compound & space group & functional & result \\
\hline
Cs$_2$PtI$_4$ & P4$_2$/mnm, tetragonal & r2SCAN+rVV10 & mean atomic volume 48.3 Å³/atom \\
Nb$_5$B$_6$ & Cmmm, orthorhombic & r²SCAN & E$_{form}$ -0.84 eV/atom \\